DFT results

HfPtSi (space group F-43m) was studied in PBEsol, where its lattice parameter along the a axis equals 6.049 Å, its ρ_calc equals 12.05 g/cm³ and its average nearest-neighbor distance ⟨dNN⟩ equals 2.619 Å.
Within r2SCAN+rVV10, KLaTe4 (space group P4/nbm) is found to have a ρ_calc of 5.36 g/cm³, a decomposition energy ΔEd (compound minus competing phases) of 7 meV per atom and a cohesive energy of 3.72 eV/atom.
Within r2SCAN+D4, NbSBr (space group No. 160) is found to have a calculated smallest direct gap of 1.03 eV.
Be2AlF7 (space group P21) was studied in r2SCAN, of the electrons alone, at long wavelengths, where its optical birefringence equals 0.008 and its refractive index (RI) equals 1.334.
Within r²SCAN, PbHgF₆ (space group No. 38) is found to have a magnetic moment of 0.00 μB per atom.
Within r²SCAN, UNpSe₅ (space group No. 105) is found to have a ρ_calc of 8.81 g/cm³, a cohesive energy of 4.62 eV/atom and a density of states at the Fermi energy of 0.33 per eV per atom.
Within LDA, AlB2N2P (space group I-4m2) is found to have a mean atomic volume of 9.1 Å^3/atom.
L12 ScAl₃ (at 2.5 GPa) was studied in PET-MAD-S 1.6 (machine-learned potential), where its min. optical phonon freq. at Γ (imag. as negative) equals 248.9 cm-1.
Within PBEsol, CaAl₂Se₄ (space group No. 82) is found to have an effective mass of electrons of 0.24 m_e.
Cs₂Sn₂Cl₃Br₃ (space group No. 25) (biaxial ε∥ = +2.4%, (001) plane) was studied in PBEsol, where its effective mass of electrons equals 0.18 m_e.
ErOs3Si2 (space group Imma) was studied in PBE, where its formation energy from the elements equals -0.42 eV/atom.
Within r2SCAN+rVV10, Cs₃Ge₃BrCl₈ (space group No. 38) is found to have a formation energy from the elements of -1.55 eV/atom.
Within PBE, LiSrGaP₂ (space group No. 14) is found to have a formation energy from the elements of -0.84 eV/atom.
A 2D form of 2H-SnS₂ (1-layer-thick film) was studied in rev-vdW-DF2, where its cleaving energy equals 0.29 J/m².
CoGe (space group No. 221) was studied in PBEsol, where its elastic tensor component C12 equals 153.9 GPa, its elastic tensor component C44 equals 37.51 GPa, its max. atomic spin moment ms equals 0.722 μ_B, its Drude plasma energy ħω_p averaged over directions equals 5.951 eV, its ρ × λ (directional average) equals 9.101 10⁻¹⁶ Ω m² and its Voigt-Reuss-Hill Poisson ratio ν_VRH equals 0.408.
CsTlTa₂Se₆ (space group No. 1) was studied in r2SCAN+rVV10, where its mean atomic volume equals 28.6 Å^3/atom.